Simulation summary

PET-OMat-S (machine-learned potential) predicts that SnGeSi10 (Cm, No. 8) has a volume of the conventional unit cell (Z = 2) of 521.9 Å³ and a volume per atom of 21.75 Å³.
r2SCAN gives VZrNb2B3 (Cm, No. 8) a unit cell volume (14 atoms) of 191.1 Å³.
r2SCAN+U gives NiInO3 (R3) a volume of the unit cell (hexagonal axes) of 325.2 Å³ and a number of atoms in the cell of 30.
LDA gives ordered W0.5Mo0.5S2 (P-6m2, No. 187) a conventional cell volume (6 atoms) of 102.0 Å³ and a volume per atom of 17.00 Å³.
SevenNet-0 (machine-learned potential) gives Zr2GeSiO8 (I-4, No. 82) a unit cell volume of 251.9 Å³ and a number of formula units Z of 2.
LDA gives Sn4SSe2Te (Pmmm, No. 47) a unit cell volume of 208.9 Å³ and a number of formula units Z of 1.
PBEsol gives TiMoTe4 (P4/mmm, No. 123) a unit cell volume (6 atoms) of 149.7 Å³.
HSE06 gives CdAlPSe (R3m) a conventional cell volume (hexagonal axes, 12 atoms) of 288.1 Å³.
PBEsol gives ordered Ga2.5Al0.5NAs2 (Cm, No. 8) a cell volume V of 438.3 Å³ and a number of atoms in the cell of 24.
r2SCAN gives GaMg6NaS8 (Fm-3m, No. 225) a unit cell volume of 1139 Å³ and a number of atoms in the cell of 64.
r2SCAN predicts that AgPtTi (I4mm, No. 107) has a unit-cell volume of 96.96 Å³ and a number of formula units Z of 2.
PBE gives Cd2SSe (P-4m2) a conventional cell volume of 111.6 Å³ and a number of atoms in the cell of 4.
SevenNet-0 (machine-learned potential) predicts that NbLuO4 (P21/c, No. 14) has a volume of the unit cell (Z = 2) of 156.7 Å³.
r2SCAN+rVV10 gives Mg2La2Te5 (Pmc21, No. 26) a cell volume V (Z = 8) of 2434 Å³.
r2SCAN+rVV10 gives BiLaO2 (P-1, No. 2) a cell volume (Z = 12) of 973.9 Å³.
rigid-ion Morse (force field) gives SnZnMgO4 (Imma, No. 74) a cell volume V of 319.7 Å³ and a number of formula units Z of 4.